| Formula | Symmetry | Case | Method | Remark | Result |
|---|---|---|---|---|---|
| Zr6RhP2 | P-62m | - | r²SCAN | - | bulk modulus 137 GPa |
| monoclinic CsK2CrF6 | P21/c | - | r²SCAN+U | - | magnetic moment per atom 0.30 μ_B/atom |
| LaAlO3 glass | - | O interstitial | HSE | this method missed its lab check; a learned potential made the glass | SD of vertical charge transition level from E_VBM across defect sites (q: +1 → 0) 0.26 eV; SD of vertical charge transition level from E_VBM across defect sites (q: -1 → -2) 0.48 eV; SD of vertical charge transition level from E_VBM across defect sites (q: -2 → -1) 0.06 eV |
| monoclinic Ag5AuZn4 | C2/m | - | r²SCAN | - | interband contribution to ε_2 at 3 eV 5.8; interband contribution to ε_2 at 5 eV 3.3 |
| rhombohedral La8Bi3SbTe4 | R-3m | - | r²SCAN+rVV10 | - | interband contribution to ε_2 at 3 eV 9.3; interband contribution to ε_2 at 5 eV 10 |
| rhombohedral InGa5P6 | R3 | - | PET-MAD-S 1.6 (machine-learned potential) | - | isotropic shear modulus μ (Hill approximation) 46.51 GPa; isotropic Young's modulus in the Voigt–Reuss–Hill (VRH) scheme 116.1 GPa; elastic constant C11 144.4 GPa; elastic constant C12 50.92 GPa; elastic constant C13 32.39 GPa; elastic constant C33 170.2 GPa |
| triclinic C15H11NOS2 | P-1 | - | r²SCAN+rVV10 | - | N quadrupolar coupling magnitude 4.11 MHz; N NQR frequency ν_NQR (highest line) 3.29 MHz |
| orthorhombic Nb3NiRu2 | Cmmm | - | r²SCAN | - | average interband ε₂ between 800 and 2500 nm 58 |
| hexagonal Ta3WN4 | P-6m2 | - | r²SCAN | - | modulus of elasticity in shear 230 GPa; tensile modulus 571 GPa |
| a-Zn0.7Sc0.3O0.7N0.3/4H-SiC insulator-semiconductor interface | - | - | r²SCAN with hybrid band edges | a learned potential made the glass; this method failed a lab check: barrier for electrons | ΔE_c (Zn0.7Sc0.3O0.7N0.3 minus 4H-SiC) -1.113 eV |
| tetragonal ordered W0.5Mo0.5Cr7 | P4/mmm | - | r²SCAN | - | W-5d N(E_F) per eV per W atom 0.10; Mo-4d N(E_F) per eV per Mo atom 0.12; Cr-3d N(E_F) per eV per Cr atom 0.10 |
| B4C | Cm | holes | r²SCAN + spin-orbit coupling | - | peak thermoelectric power factor per relaxation time at 300 K 13 ×10¹⁰ W/(m K² s); peak thermoelectric power factor per relaxation time at 600 K 39 ×10¹⁰ W/(m K² s); peak thermoelectric power factor per relaxation time at 900 K 68 ×10¹⁰ W/(m K² s) |
| monoclinic KYGeS4 | P21 | 300 K | r²SCAN+rVV10 | - | median v_g (heat carriers, lowest-κ direction) 1.3 km s⁻¹; median relaxation time of heat-carrying phonons along the lowest-κ direction 8.2 ps |
| α-manganese monotelluride | P63/mmc | - | r²SCAN+rVV10 | - | effective mass of electrons in the (001) plane 0.59 m0; electron effective mass m_e* along the c direction 2.6 m0 |
| trigonal Hf2(CN2)N2 | P-3m1 | - | r²SCAN | - | atomic volume 12.3 Å3/atom |
| LiO4Cl | I-42m | - | GGA-PBEsol | - | lowest zone-centre optic mode frequency (negative when imaginary) 145.9 cm⁻¹ |
| PrErH2Cl4 | P-6m2 | interstitial H, in equilibrium with the phases into which the crystal would decompose | r²SCAN+rVV10 with HSE06 band edges | - | formation energy ΔE_f with the Fermi level at the center of the bandgap 1.62 eV |
| triclinic Ag2InAsS4 | P1 | - | r²SCAN | - | average Bader charge of Ag 0.47 e; average Bader charge of In 1.37 e; average Bader charge of As 0.89 e; average Bader charge of S -0.80 e |
| tetragonal Be2Si2C3(001) surface | P42/nmc | - | r²SCAN | - | specific surface energy 1.74 J m-2 |
| hexagonal Mg3NiAl3Ge2 | P-62m | - | r²SCAN | - | modulus of elasticity in shear 51.1 GPa; tensile modulus 127 GPa; Poisson's coefficient ν 0.24; crystal density 3.93 g cm⁻³; B 82.9 GPa; A^U 0.04 |
| cubic Co2HfGa | Fm-3m | - | r²SCAN | - | Ga 4p orbital occupancy per atom 2.6; occupied Ga 4p band centre relative to E_F -3.61 eV |
| rhombohedral Bi3Cu2Sb3O14 | R-3m | - | HSE | - | calculated E_g (direct) 2.05 eV |
| WC-type niobium(III) nitride | - | [11-20]–[0001] shear strain: +2.4% | optB88-vdW | - | lowest zone-centre optic mode frequency (negative when imaginary) 475.1 cm⁻¹ |
| monoclinic Bi3Se3S | P21/m | - | r²SCAN+rVV10 | - | calculated band gap 0.00 eV |
| ε-lutetium sesquisulfide | - | 600 K | r²SCAN | - | 3rd-order/2nd-order force ratio in percent for thermal displacements with classical statistics 26; percent 4-phonon contribution to τ⁻¹ of heat-carrying phonons 11; percentage contribution of tunneling to thermal conductivity 6 |
| orthorhombic manganese tetraboride | Pnnm | - | GGA-PBEsol | - | resistivity at 300 K with current parallel to a 29 μΩ-cm; electrical resistivity along the b axis at 300 K 22 μΩ-cm; ρ (I ∥ c) at 300 K 360 μΩ-cm |
| non-crystalline iron-boron-phosphorus-carbon (70 at.% Fe, 6 at.% B, 17 at.% P and 7 at.% C) | - | - | r²SCAN | a learned potential made the glass | harmonic phonon specific heat at 100 K 0.246 J/g·K; harmonic phonon specific heat at 150 K 0.346 J/g·K; harmonic phonon specific heat at 200 K 0.407 J/g·K; harmonic phonon specific heat at 250 K 0.445 J/g·K; harmonic phonon specific heat at 300 K 0.470 J/g·K; harmonic phonon specific heat at 400 K 0.499 J/g·K |
| monoclinic RbSn2Sb2 | C2/m | - | r²SCAN+rVV10 | - | bulk modulus 31 GPa |
| tetragonal CeCoPH | P4/nmm | - | r²SCAN | - | (ρλ)_max (worst transport axis) 33.0 ×10⁻¹⁶ Ω m²; current spin polarisation P 95 % |
| monoclinic CaZnTi2O6 | C2/c | - | r²SCAN | - | average Bader charge of Ca 1.64 e; average Bader charge of Zn 1.34 e; average Bader charge of Ti 2.28 e; average Bader charge of O -1.26 e |
| Co6AlGa | P4/mmm | +0.75% biaxial strain in the (110) plane | r²SCAN | - | density of electronic states g(E) within roughly 0.2 eV on either side of the Fermi level 0.607 states/eV per atom; spin polarization P close to the Fermi level -46.87 %; largest single-site spin moment (m_max) 1.767 Bohr magnetons |
| AgAuCl4 | C2/c | S on Cl's site, site 8f at 0.12 0.02 0.41 | r²SCAN+rVV10 with HSE06 band edges | - | (0/1-) charge transition level above the VBM 1.71 eV; (0/1-) charge transition level below the CBM 0.06 eV |